Computed values

Calculations on trigonal In₅AlP₄Sb₂ (P3m1, no. 156) with DFT-LDA yield a cell volume V (12 atoms) of 324.5 Å³ and a volume per atom of 27.04 Å³.
With DFT (PBEsol), we obtain for monoclinic Be₂Cd₂ZnHgS₆ (Cm, no. 8) a volume of the unit cell of 482.8 Å³ and a number of atoms in the cell of 24.
Calculations on PbFCl-type CaIF with HSE06+D3 yield a cell volume (6 atoms) of 137.5 Å³.
With DFT (r2SCAN), we obtain for YBi3O6 (R-3) a cell volume (hexagonal axes) of 1038 Å³ and a number of atoms in the cell of 60.
With hybrid DFT (HSE06), we obtain for CdGaAlSe4 (I-4) a unit cell volume (Z = 2) of 367.6 Å³.
Calculations on ScHfNi4Al2 (P-6m2) with WC yield a volume of the unit cell of 112.9 Å³ and a number of formula units Z of 1.
Calculations on Gd2AuGa7 (P4mm) with PBE+U yield a conventional cell volume of 200.6 Å³ and a number of atoms in the cell of 10.
With hybrid DFT (HSE06), we obtain for orthorhombic LiHf₂O₄F (Cmcm, no. 63) a unit cell volume (32 atoms) of 439.4 Å³ and a volume per atom of 13.73 Å³.
Calculations on monoclinic BaSb₂ (P2₁/m, no. 11) with DFT (PBE) yield a cell volume of 216.7 Å³, a number of formula units Z of 2 and a volume per atom of 36.11 Å³.
With SevenNet-0 (machine-learned potential), we obtain for Hf2Mo3N5 (I4/mmm) a volume of the conventional unit cell (20 atoms) of 218.1 Å³.
With MACE-MPA-0 (machine-learned potential), we obtain for hexagonal WFe₂ (P6₃/mmc, no. 194) a unit-cell volume (Z = 4) of 146.4 Å³.
With DFT (PBEsol), we obtain for tetragonal Mo₄MnFeB₄ (P4/m, no. 83) a unit cell volume (10 atoms) of 102.8 Å³ and a volume per atom of 10.28 Å³.